DFT results

triclinic In₂SnS₅ (indium tin sulfide) (P1) by PET-OMAD-S (machine-learned potential) → formation energy from the elements -0.4 eV atom⁻¹